Computed values

Ga7Al3 (space group C2/m) was studied in r2SCAN meta-GGA, where its elastic constant C11 equals 75.0 GPa, its elastic constant C12 equals 65.9 GPa, its elastic constant C13 equals 56.7 GPa, its elastic constant C22 equals 77.9 GPa, its elastic constant C23 equals 58.5 GPa and its elastic constant C33 equals 82.6 GPa.
YRh3O6 (001) (space group Cmmm, orthorhombic) (Rh2O2 termination above YRhO4 and, on the other side, YRhO4 termination above Rh2O2) was studied in r2SCAN meta-GGA, where its surface energy γ̄ (mean of top and bottom surfaces) equals 1.55 J/m^2 and its isotropic part of the mean tensile surface stress equals 0.2 N/m.
Sc4SiPS2 (100) (space group I-4m2, tetragonal) (d_slab = 10.5 Å) was studied in DFT (PBEsol), where its WF equals 3.75 eV.
Within r2SCAN meta-GGA, ScZrPd (space group P4mm, tetragonal) is found to have a B0 of 102 GPa.
I41/amd HfSiO4(100) on Cmme Pb2OClF(001) was studied in r2SCAN+rVV10, where its work of separation W_sep equals 1.06 J/m^2, its minimum distance across the interface d_min equals 2.11 Å and its dipole potential step across the interface equals 0.523 eV.
Within PET-OMat-S (machine-learned potential), V2AuC (space group R-3m, rhombohedral) is found to have a B0 of 175 GPa.
HfVPtS6 (space group P3m1, trigonal) (with the lattice vectors of HfNbPtS6) was studied in r2SCAN+rVV10, where its lowest zone-centre optic mode frequency (negative when imaginary) equals -208.4 1/cm.
NdPd2Si (space group Pnma, orthorhombic) was studied in r2SCAN meta-GGA, where its electric field gradient (EFG) Vzz at palladium nuclei equals -7.55 ×10²¹ V/m², its quadrupole asymmetry parameter for palladium equals 0.84, its absolute value of eQV_zz/h at the palladium nucleus equals 121 MHz, its highest nuclear quadrupole resonance frequency of palladium equals 32.7 MHz, its electric field gradient (EFG) Vzz at silicon nuclei equals 1.90 ×10²¹ V/m² and its quadrupole asymmetry parameter for silicon equals 0.94.